With r²SCAN+rVV10, we obtain for Zn2Ni(BC4N4)3(CN)4 (P3m1) a net moment of 0.00 μB/formula unit. With HSE06+D3, we obtain for disodium selenide (P6₃/mmc, No. 194) a net moment of 0.00 μB/formula unit. Calculations on Ta₃VO₈ (I4̄2m, No. 121) with GGA-PBEsol (remark: another spin order may be lower) yield a net moment of 3.98 μB/formula unit. With r²SCAN, we obtain for Na₂PuCl₆ (C2/m, No. 12) (remark: another spin order may be lower) a net moment of 4.00 μB/formula unit. Calculations on olivine-type LiNiAsO₄ with r²SCAN+U yield a net moment of 0.00 μB/formula unit. Calculations on Sr₈Ni (Fm3̄m, No. 225) with r²SCAN yield a net moment of 1.02 μB/formula unit. With r²SCAN, we obtain for RbNbTeO₆ (Imma, No. 74) a net moment of 0.00 μB/formula unit. With r²SCAN, we obtain for Fe₂RbSe₂ (I4/mmm, No. 139) (remark: another spin order may be lower) a net moment of 6.58 μB/formula unit. With r²SCAN, we obtain for hexagonal gadolinium sesquioxide (P3̄m1, No. 164) (remark: other calculations of this phase find no net moment) a net moment of 14.0 μB/formula unit. Calculations on rock-salt rubidium iodide with r²SCAN+rVV10 yield a net moment of 0.00 μB/formula unit. With r²SCAN, we obtain for K₂NaPbF₆ (P2₁/c, No. 14) a net moment of 0.00 μB/formula unit. Calculations on InAlSb2 (P-4m2) with r²SCAN yield a net moment of 0.00 μB/formula unit.